Simulation summary

At the DFT (PBEsol) level, Mg₂HfO₄ (C2/m) shows a lowest optical phonon frequency at Γ (imaginary shown as negative) of 141.3 cm-1, an isotropic average of the lattice thermal conductivity tensor at 300 K of 13.43 W/mK and an average κL at 300 K (isotopically pure) of 13.53 W/mK.
At the r2SCAN meta-GGA level, NiCo₂Ga₃ (P4/mmm) shows a lowest optical phonon frequency at Γ (imaginary shown as negative) of 113.4 cm-1.
At the DFT (PBEsol) level, HfNiP (P6̄m2) (+2.4% (0001) biaxial strain) shows a lowest optical phonon frequency at Γ (imaginary shown as negative) of 132.1 cm-1.
At the CHGNet 0.3.0 (machine-learned potential) level, W8Hg (I4/mmm) (+1.2% uniaxial strain along [001]) shows a lowest optical phonon frequency at Γ (imaginary shown as negative) of 49.65 cm-1.